First-principles data

r2SCAN gives the Mn 2p core level of AgMnIn4S8 (space group R3m) (reference: ferromagnetic MnP, in space group 62) a core-electron binding energy (CEBE) measured from the Fermi level of 639.43 eV, a core-level binding energy shift of 0.73 eV, a core-level shift in the initial-state approximation of -0.06 eV and a final-state part of the XPS binding energy shift of 0.79 eV.

r2SCAN gives the Ga 2p core level of D022 HfGa3 (space group I4/mmm) (reference: gallium, in space group 64) a core-electron binding energy (CEBE) measured from the Fermi level of 1116.23 eV, a core-level binding energy shift of -0.17 eV, a core-level shift in the initial-state approximation of -0.28 eV and a final-state part of the XPS binding energy shift of 0.11 eV.